Calculated properties

With EAM (force field), we obtain for tetragonal Zr2NiAl8 (P4/mmm) a wavenumber of the lowest-lying optical phonon at the Brillouin zone centre (negative if imaginary) of 38.37 1/cm.

Calculations on Ga2AlPAs2 (I-4m2) (at 2 GPa) with DFT (PBEsol) yield a wavenumber of the lowest-lying optical phonon at the Brillouin zone centre (negative if imaginary) of 74.14 1/cm, a mean κ_lat (T = 300 K) of 36.38 W/m·K, an in-plane (⊥ c) lattice thermal conductivity at 300 K of 40.04 W/m·K and a direction-averaged lattice contribution to the thermal conductivity at 300 K with every element isotopically pure of 37.20 W/m·K.